First-principles data

Nb₅TaN₃ (Cm, no. 8) / GGA-PBEsol / frequency of the lowest Γ-point optical mode (negative values denote imaginary frequencies): 135.8 cm^-1 / e-ph coupling constant: 0.383 / mean free path of electrons at room temperature: 5.775 nm
Nb₃As (Pm3̄n, no. 223) / r²SCAN / frequency of the lowest Γ-point optical mode (negative values denote imaginary frequencies): 132.0 cm^-1
PtAl (P4/mmm, no. 123) / GGA-PBEsol / frequency of the lowest Γ-point optical mode (negative values denote imaginary frequencies): 222.8 cm^-1
AlGa₃N₃Sb (Cm, no. 8) / PET-OMat-S (machine-learned potential) / frequency of the lowest Γ-point optical mode (negative values denote imaginary frequencies): 110.4 cm^-1
Rb₂H₂Se (C2/c, no. 15), in the unit cell of Rb₂H₂Te / r²SCAN / frequency of the lowest Γ-point optical mode (negative values denote imaginary frequencies): -106.4 cm^-1 / average ε∞: 3.054 / long-wavelength index of refraction (isotropic average): 1.748
BiBa₄Te₂Br (I4/mmm, no. 139), in the unit cell of Sr₄BiTe₂Br / PET-OMat-S (machine-learned potential) / frequency of the lowest Γ-point optical mode (negative values denote imaginary frequencies): 34.87 cm^-1
Co2TaAl3 (Cmmm) / PET-OMat-S (machine-learned potential) / frequency of the lowest Γ-point optical mode (negative values denote imaginary frequencies): 54.29 cm^-1
CaNa₂GeCl₆ (R3, no. 146), at 2 GPa / r²SCAN / frequency of the lowest Γ-point optical mode (negative values denote imaginary frequencies): 79.43 cm^-1 / average ε∞: 3.203 / long-wavelength index of refraction (isotropic average): 1.790 / Δn (ne − no): 0.003
LaH₂Br (R3̄m, no. 166), at 4.5 GPa / HSE06+D3 / frequency of the lowest Γ-point optical mode (negative values denote imaginary frequencies): 49.29 cm^-1
hexagonal nickel nitride, (101̄0) in-plane biaxial strain of +2.4% / GGA-PBEsol / frequency of the lowest Γ-point optical mode (negative values denote imaginary frequencies): 137.7 cm^-1
Ga₂V₂Y (I4/mmm, no. 139), at 15 GPa / PET-OMat-S (machine-learned potential) / frequency of the lowest Γ-point optical mode (negative values denote imaginary frequencies): 166.1 cm^-1
Rb2HgSnSe4 (I-42m) / GGA-PBEsol / frequency of the lowest Γ-point optical mode (negative values denote imaginary frequencies): 37.30 cm^-1 / average ε∞: 6.370 / long-wavelength index of refraction (isotropic average): 2.524
ordered Hg₀.₅Cd₀.₅S₀.₅Se₀.₅ (P6₃mc, no. 186) / r²SCAN / frequency of the lowest Γ-point optical mode (negative values denote imaginary frequencies): 19.32 cm^-1
Hg₅MgSSe₅ (Cm, no. 8) / SevenNet-0 (machine-learned potential) / frequency of the lowest Γ-point optical mode (negative values denote imaginary frequencies): 14.28 cm^-1
SnSi9 (Imm2) / GGA-PBEsol / frequency of the lowest Γ-point optical mode (negative values denote imaginary frequencies): 70.19 cm^-1 / Tr(κL)/3 at room temperature: 33.27 W/(m K) / mean κ_lat of the monoisotopic crystal at room temperature: 35.25 W/(m K)
molybdenum trisulfide (Imma, no. 74), (001) in-plane biaxial strain of -2% / HSE / frequency of the lowest Γ-point optical mode (negative values denote imaginary frequencies): -316.4 cm^-1
AuCuY₁₀ (I4/mmm, no. 139), in the unit cell of La₁₀CuAu / GGA-PBEsol / frequency of the lowest Γ-point optical mode (negative values denote imaginary frequencies): 35.99 cm^-1
Cd₃BeSe₂Te₂ (Pmm2, no. 25) / GGA-PBEsol / frequency of the lowest Γ-point optical mode (negative values denote imaginary frequencies): 29.01 cm^-1
B6P5As (Cm) / PET-MAD-S 1.6 (machine-learned potential) / frequency of the lowest Γ-point optical mode (negative values denote imaginary frequencies): 160.2 cm^-1
Ca2N2F (C2/c), +2% biaxial strain in the (001) plane, other dimensions held / PET-OMat-S (machine-learned potential) / frequency of the lowest Γ-point optical mode (negative values denote imaginary frequencies): 128.8 cm^-1
Sc2MoZn5 (I4mm) / PET-OMat-S (machine-learned potential) / frequency of the lowest Γ-point optical mode (negative values denote imaginary frequencies): 53.02 cm^-1
NiCoHfSi₃ (R3m, no. 160) / r²SCAN / frequency of the lowest Γ-point optical mode (negative values denote imaginary frequencies): 114.0 cm^-1
AgSrSi (P6₃/mmc, no. 194) / PET-OMat-S (machine-learned potential) / frequency of the lowest Γ-point optical mode (negative values denote imaginary frequencies): 61.66 cm^-1
HfZrIn (P4/nmm), -3.6% biaxial strain in the (110) plane / GGA-PBEsol / frequency of the lowest Γ-point optical mode (negative values denote imaginary frequencies): 69.58 cm^-1
WC-type tantalum nitride, (101̄0) in-plane biaxial strain of -0.75% / HSE / frequency of the lowest Γ-point optical mode (negative values denote imaginary frequencies): 549.2 cm^-1
Ag₂RhTi (I4/mmm, no. 139), at 4.5 GPa / HSE / frequency of the lowest Γ-point optical mode (negative values denote imaginary frequencies): -44.13 cm^-1
ordered Ga₀.₅Al₀.₅As₀.₅Sb₀.₅ (P3m1, no. 156) / r²SCAN / frequency of the lowest Γ-point optical mode (negative values denote imaginary frequencies): 36.28 cm^-1
AuPtCa₂ (P4/mmm, no. 123) / PET-OMat-S (machine-learned potential) / frequency of the lowest Γ-point optical mode (negative values denote imaginary frequencies): 60.57 cm^-1
CdPb₆Se₇ (I4/mmm, no. 139) / HSE / frequency of the lowest Γ-point optical mode (negative values denote imaginary frequencies): -58.11 cm^-1
Ga₂AuLa (R3̄m, no. 166), (0001) in-plane biaxial strain of -1.5% / r²SCAN / frequency of the lowest Γ-point optical mode (negative values denote imaginary frequencies): 73.93 cm^-1
Al₄NP₂Bi (P4̄m2, no. 115) / r²SCAN / frequency of the lowest Γ-point optical mode (negative values denote imaginary frequencies): 51.71 cm^-1
MnNiCaGe₂ (I4̄m2, no. 119) / HSE / frequency of the lowest Γ-point optical mode (negative values denote imaginary frequencies): 88.62 cm^-1